First-principles data

Formula  Case  Method  Total energy with respect to the face-centered cubic phase [meV per atom]
dhcp Ag  started as P63/mmc  MEAM (force field)  2.32